Q: What does DFT-r2SCAN give for Na3Sc3Ga2N6 (space group P-6) (+0.8% biaxial strain in the (0001) plane)?
A: The computed electronic band gap is 0.19 eV.

Q: What does DFT-HSE06 give for CsNpPuCl6 (space group C2/c)?
A: The computed electronic band gap is 1.39 eV.

Q: What does DFT-HSE06 give for cadmium(II) telluride (space group P6_422, #181)?
A: The computed electronic band gap is 0.92 eV.
When CdTe (cubic, F-43m) is measured, the band gap is 1.45 eV.

Q: What does DFT-r2SCAN give for Mg3NbRh4 (space group Pmmm, #47)?
A: The computed electronic band gap is 0.00 eV.

Task: estimate the QSGW result for LiBiS2 (space group R-3m, #166).
Answer: computed electronic band gap 2.34 eV

Q: What does DFT-PBEsol give for BaLa2FeS5 (space group I4/mcm) (no spin)?
A: The computed electronic band gap is 0.00 eV.

Task: estimate the r2SCAN0 result for SrB2PtO6 (space group R-3, #148) (under biaxial strain of +2% in the (11-20) plane).
Answer: computed electronic band gap 4.99 eV

Q: What does DFT-r2SCAN give for LaNiZn2 (space group Cmcm, #63)?
A: The computed electronic band gap is 0.00 eV.

Q: What does DFT (LDA) give for Pb3SeTe2 (space group Immm) (+1% biaxial strain in the (001) plane)?
A: The computed electronic band gap is 0.38 eV.

Q: What does DFT-r2SCAN give for BaCuH3 (space group Cmc2_1, #36)?
A: The computed electronic band gap is 1.78 eV.

Q: What does HISS give for Co6CdCu2Si3 (space group Cmmm, #65)?
A: The computed electronic band gap is 0.00 eV.

Task: estimate the DFT-HSE06 result for YCo (space group Cmcm, #63) (fixed YGe cell).
Answer: computed electronic band gap 0.00 eV